DFT results

At the HSE06+SOC level, Bi2S3 (C2/m) shows a undoped conductivity over relaxation time (best conducting, 300 K) of 1.7e-05 ×10¹⁸ per Ω m s, a undoped conductivity over relaxation time (best conducting, 600 K) of 0.018 ×10¹⁸ per Ω m s, a undoped conductivity over relaxation time (best conducting, 900 K) of 0.24 ×10¹⁸ per Ω m s, a undoped conductivity over relaxation time (second, 300 K) of 9.3e-06 ×10¹⁸ per Ω m s, a undoped conductivity over relaxation time (second, 600 K) of 0.0093 ×10¹⁸ per Ω m s and a undoped conductivity over relaxation time (second, 900 K) of 0.12 ×10¹⁸ per Ω m s.